Computed values

H2B4O7 [No. 4] was studied in r2SCAN, where its unit cell volume (26 atoms) equals 183.3 Å³.

Within r2SCAN, Zr2AgZn2 [No. 127] is found to have a cell volume (Z = 2) of 183.3 Å³ and a volume per atom of 18.33 Å³.